Q: What does r2SCAN give for Zn$_{3}$Pd$_{2}$Y [P6/mmm, #191] (at the lattice parameters of YPd$_{2}$Al$_{3}$)?
A: The N(E) within ~0.2 eV of E$_{F}$ is 0.549 states/eV per atom.

Task: estimate the HSE03 result for a (100)-oriented NiYGe$_{2}$ surface [Cmcm, #63] (4.0 Å thick film).
Answer: N(E) within ~0.2 eV of E$_{F}$ 0.534 states/eV per atom

Q: What does PBEsol give for Ni3Sb4 [C2/m] (at 7.5 GPa)?
A: The N(E) within ~0.2 eV of E$_{F}$ is 0.459 states/eV per atom.

Task: estimate the WC result for Ta$_{3}$ZrC$_{4}$ [C2/m, #12].
Answer: N(E) within ~0.2 eV of E$_{F}$ 0.301 states/eV per atom

Q: What does vdW-DF-cx give for a (100)-oriented RuO$_{2}$ surface [C2/m, #12] (6.9 Å thick film)?
A: The N(E) within ~0.2 eV of E$_{F}$ is 0.723 states/eV per atom.

Q: What does rVV10+U give for AlRh$_{3}$Gd$_{2}$ [R$\bar{3}$m, #166]?
A: The N(E) within ~0.2 eV of E$_{F}$ is 0.470 states/eV per atom, the spin polarization near the Fermi level is 12.69 % and the highest spin moment of any atom is 7.138 Bohr magnetons.

Task: estimate the PBEsol result for BiCu$_{2}$LiS$_{4}$ [I$\bar{4}$2m, #121].
Answer: N(E) within ~0.2 eV of E$_{F}$ 0.458 states/eV per atom

Q: What does r2SCAN+SOC give for a (100)-oriented SnRhIrLaP surface [P4/nmm, #129] (8.2 Å thick film)?
A: The N(E) within ~0.2 eV of E$_{F}$ is 0.605 states/eV per atom.

Task: estimate the PBEsol result for In$_{2}$Au$_{4}$Ca [I4/mmm, #139] ((100) biaxial strain, ε = -2%).
Answer: N(E) within ~0.2 eV of E$_{F}$ 0.303 states/eV per atom, elastic strain energy 6.991 meV/atom and half-trace of the in-plane stress tensor (compression negative) -2.910 GPa

Q: What does GAM give for Pb$_{2}$CSn [Ama2, #40]?
A: The N(E) within ~0.2 eV of E$_{F}$ is 0.325 states/eV per atom.

Q: What does r2SCAN+rVV10 give for Ru$_{4}$Sr$_{2}$Ge$_{2}$AsP [Amm2, #38] ((100) biaxial strain, ε = -2%)?
A: The N(E) within ~0.2 eV of E$_{F}$ is 0.426 states/eV per atom.

Q: What does PBEsol give for Ni2Ge [P63/mmc] (-1.6% uniaxial strain along [11-20])?
A: The N(E) within ~0.2 eV of E$_{F}$ is 0.604 states/eV per atom, the elastic strain energy is 1.368 meV/atom and the axial stress under uniaxial loading (tensile positive) is -2.197 GPa.

Q: What does PBEsol give for WCo4Ga3 [P4/mmm]?
A: The N(E) within ~0.2 eV of E$_{F}$ is 0.611 states/eV per atom, the Voigt–Reuss–Hill shear modulus is 94.01 GPa, the Hill Young's modulus E$_{H}$ is 247.7 GPa, the elastic constant C$_{11}$ is 365.8 GPa, the elastic constant C$_{13}$ is 201.8 GPa and the elastic constant C$_{44}$ is 148.3 GPa.

Q: What does r2SCAN+SOC give for Ag$_{2}$PdMg$_{4}$ [R$\bar{3}$m, #166]?
A: The N(E) within ~0.2 eV of E$_{F}$ is 0.338 states/eV per atom.

Task: estimate the GAM result for SnMo$_{2}$C [R3m, #160].
Answer: N(E) within ~0.2 eV of E$_{F}$ 0.714 states/eV per atom and average Fermi velocity 4.004 10⁵ m/s

Task: estimate the HSE06 result for Ti$_{2}$TaHfN$_{4}$ [Pmm2, #25].
Answer: N(E) within ~0.2 eV of E$_{F}$ 0.340 states/eV per atom

Q: What does PBEsol give for AlCu$_{5}$AgRh [Pmm2, #25] (sheared by +3.38% between the [010] and [001] axes)?
A: The N(E) within ~0.2 eV of E$_{F}$ is 0.403 states/eV per atom, the elastic strain energy is 2.286 meV/atom and the shear stress τ is 1.699 GPa.

Q: What does HSE06 give for Ti$_{3}$TaC$_{2}$ [Pm, #6] (at the lattice parameters of HfTi$_{3}$C$_{2}$)?
A: The N(E) within ~0.2 eV of E$_{F}$ is 0.557 states/eV per atom.

Task: estimate the rVV10 result for V$_{2}$Hf$_{2}$CN$_{3}$ [Pmm2, #25].
Answer: N(E) within ~0.2 eV of E$_{F}$ 0.668 states/eV per atom, spin polarization near the Fermi level 15.33 % and highest spin moment of any atom 0.412 Bohr magnetons

Task: estimate the HISS result for NiPdFe [I4mm, #107] (remark: doubtful: it relaxed to a cell whose proportions differ from the given one's by over 8%).
Answer: N(E) within ~0.2 eV of E$_{F}$ 0.250 states/eV per atom, spin polarization near the Fermi level -25.21 %, highest spin moment of any atom 3.525 Bohr magnetons and total-energy difference E − E_C2/m 27.33 meV/atom

Task: estimate the r2SCAN result for PtIn$_{2}$CuO$_{6}$ [R3, #146] (at the lattice parameters of CuBi$_{2}$PtO$_{6}$).
Answer: N(E) within ~0.2 eV of E$_{F}$ 0.442 states/eV per atom, spin polarization near the Fermi level -99.93 % and highest spin moment of any atom 0.543 Bohr magnetons

Task: estimate the WC result for a (101)-oriented Co$_{4}$Fe surface [I4/m, #87] (7.6 Å thick film).
Answer: N(E) within ~0.2 eV of E$_{F}$ 1.375 states/eV per atom, spin polarization near the Fermi level -76.88 % and highest spin moment of any atom 2.886 Bohr magnetons

Q: What does r2SCAN give for rhombohedral MoB$_{2}$?
A: The N(E) within ~0.2 eV of E$_{F}$ is 0.297 states/eV per atom.

Q: What does PBEsol give for Ga$_{2}$AuPt$_{4}$La [R$\bar{3}$m, #166] (at the lattice parameters of LaPt$_{4}$CuGa$_{2}$)?
A: The N(E) within ~0.2 eV of E$_{F}$ is 0.449 states/eV per atom.

Task: estimate the HISS result for AgPd$_{5}$ [C2/m, #12] ((001) biaxial strain, ε = -2%).
Answer: N(E) within ~0.2 eV of E$_{F}$ 0.930 states/eV per atom

Q: What does MS-B86bl give for inverse Heusler CoFe$_{2}$Ge (ε$_{biax}$ = +2% in the (110) plane, all other strains zero)?
A: The N(E) within ~0.2 eV of E$_{F}$ is 0.517 states/eV per atom, the average Fermi velocity is 3.584 10⁵ m/s, the spin polarization near the Fermi level is 14.43 % and the highest spin moment of any atom is 2.725 Bohr magnetons.

Task: estimate the OFR2 result for In$_{5}$Cu$_{2}$ [C2/m, #12].
Answer: N(E) within ~0.2 eV of E$_{F}$ 0.403 states/eV per atom

Task: estimate the r2SCAN result for RhW [P4/nmm, #129].
Answer: N(E) within ~0.2 eV of E$_{F}$ 0.846 states/eV per atom

Task: estimate the TPSS result for SnScN [P$\bar{6}$m2, #187] (pressurized to 10 GPa).
Answer: N(E) within ~0.2 eV of E$_{F}$ 0.219 states/eV per atom

Task: estimate the r2SCAN+SOC result for NiBaPF [P4/nmm, #129] ((001) biaxial strain, ε = -1.6%).
Answer: N(E) within ~0.2 eV of E$_{F}$ 0.389 states/eV per atom, elastic strain energy 3.071 meV/atom and half-trace of the in-plane stress tensor (compression negative) -1.809 GPa

Task: estimate the HSE12 result for Ni$_{5}$IrTaTi [Pmm2, #25] (ε$_{biax}$ = -1.5% in the (010) plane, all other strains zero) (remark: doubtful).
Answer: N(E) within ~0.2 eV of E$_{F}$ 0.179 states/eV per atom

Task: estimate the vdW-DF3-opt1 result for B1 ZrN (uniaxial strain ε = +3% along [111]).
Answer: N(E) within ~0.2 eV of E$_{F}$ 0.333 states/eV per atom, average Fermi velocity 9.800 10⁵ m/s, elastic strain energy 10.44 meV/atom and axial stress under uniaxial loading (tensile positive) 9.598 GPa